Computed values

C₁₄H₁₂N₄O₂S (space group P-1, no. 2) was studied in r2SCAN+rVV10, where its nearest neighbours (H–O) equals 0.99 Å, its nearest neighbours (H–N) equals 1.03 Å, its nearest neighbours (C–H) equals 1.08 Å, its nearest neighbours (C–O) equals 1.24 Å, its nearest neighbours (C–N) equals 1.30 Å and its nearest neighbours (N–N) equals 1.36 Å.
CaRhAu (space group Imma) was studied in r²SCAN, where its nearest neighbours (Rh–Rh) equals 2.71 Å, its nearest neighbours (Rh–Au) equals 2.72 Å and its nearest neighbours (Ca–Rh) equals 3.12 Å.